Calculated properties

| crystal | space group | system | method | remark | result |
|---|---|---|---|---|---|
| AgCrO$_{4}$ | #12 | - | r2SCAN+rVV10 | - | hull distance 75 meV/atom; E$_{coh}$ per atom 4.27 eV/atom; density ρ 4.54 g/cm3 |
| Rb2Ag2PuTe4 | C2/m | - | r2SCAN+rVV10 | - | net magnetic moment μ 0.00 Bohr magnetons per atom |
| Ba$_{4}$O$_{12}$RuTa$_{2}$Zr | #166 | - | MACE-MPA-0 (machine-learned potential) | doubtful: the cell and its end members may not have kept one structure | mixing enthalpy with respect to R-3m Ba$_{4}$ZrRu$_{3}$O$_{12}$ and R-3m Ba$_{4}$ZrTa$_{3}$O$_{12}$ -128.5 meV/atom |
| double perovskite La$_{2}$MgMnO$_{6}$(1 1 -2) surface | - | slab: large | the study of adsorption in HSE06 (starting from r2SCAN's structures) | - | HSE06 adsorption energy of OH 1.21 eV |
| ordered CuGa$_{0.5}$Al$_{0.5}$Se$_{2}$ | #121 | - | r²SCAN | - | calculated E$_{g}$^dir 0.62 eV |
| 4H-CSi | - | Zn dopant on a C site (Zn$_{C}$), 2b position, (x, y, z) = (1/3, 2/3, 0.44), growth chemical potentials giving the defect its lowest E$_{form}$ | r2SCAN with HSE06 band edges | further charges may be stable | midgap formation energy 6.62 eV |
| K2NaCu2Cl6 | C2/m | - | r2SCAN+U+rVV10 | - | transport spin polarisation -100 % |
| glassy Nb$_{0.62}$Ti$_{0.2}$Si$_{0.07}$Te$_{0.11}$O$_{2.31}$ | - | - | r2SCAN+rVV10 | a learned potential made the glass; this method failed its lab check; its conductivities tend to be low | harmonic (Allen-Feldman) thermal conductivity at 600 K 0.927 W/m·K |